Computed values

We ran SevenNet-l3i5 (machine-learned potential) on Lu<sub>2</sub>TaNbO<sub>8</sub> in C2, no. 5 and found that its volume per atom is 12.1 Å^3/atom.

We ran r2SCAN + SOC on W<sub>2</sub>NiB<sub>2</sub> in Immm, no. 71 (remark: The undoped crystal's own electrons and holes change the coefficient by 10 μV/K or more up to 10²¹ per cm³ at 300 K, up to 10²¹ at 600 K and up to 10²¹ at 900 K, and the second set's often at heavier doping and lower temperature too. Those values hang on the overlap, and on giving electrons and holes the same relaxation time. r2SCAN can close a real gap. HSE06 gives these bands no gap) and found that its thermopower S (undoped, a direction, 300 K) is 18 μV K⁻¹, its thermopower S (undoped, a direction, 600 K) is 26 μV K⁻¹, its thermopower S (undoped, a direction, 900 K) is 23 μV K⁻¹, its thermopower S (undoped, b direction, 300 K) is 4 μV K⁻¹, its thermopower S (undoped, b direction, 600 K) is 29 μV K⁻¹ and its thermopower S (undoped, b direction, 900 K) is 42 μV K⁻¹.

We ran PET-OMat-S (machine-learned potential) on L12 NbRu<sub>3</sub> (-0.8% (111) biaxial strain) and found that its strain energy E<sub>s</sub> is 3.057 meV per atom and its direction-averaged in-plane stress σ<sub>ip</sub> (positive for tension) is -4.223 GPa.

We ran DFT (r2SCAN) on Fe<sub>2</sub>RhPd<sub>2</sub> in C2/m, no. 12 and found that its Fe local moment is 3.34 μ_B, its Rh local moment is 0.92 μ_B and its Pd local moment is 0.37 μ_B.

When CsSmCdSe3 in Cmcm is calculated with r2SCAN+rVV10, the enthalpy of formation is -1.61 eV per atom.

We ran hybrid DFT (HSE06) on HfZrNi2Au2Si4 in P-4m2 (2 + 2 superlattice) and found that its volume per atom is 15.1 Å^3/atom.

We ran hybrid DFT (HSE06) on Pr<sub>2</sub>Pd<sub>2</sub>O<sub>7</sub> in Fd-3m, no. 227 (remark: 4f levels left out) and found that its calculated band gap E<sub>g</sub> is 2.12 eV.

When Rb<sub>2</sub>SnH<sub>4</sub> in P2<sub>1</sub>/m, no. 11 is calculated with r2SCAN shifted to the HSE06 gap, the absorption threshold for vertical transitions at α = 1 μm⁻¹ is 2.81 eV, the calculated offset of the absorption onset above the band gap is 0.02 eV, the absorption threshold for vertical transitions at α = 10 μm⁻¹ is 3.14 eV, the optical absorption coefficient for vertical transitions at a wavelength of 589 nm is 0.00 per μm and the η<sub>max</sub> of an ideal 0.5 μm thick solar cell (direct transitions only) is 6.8 %.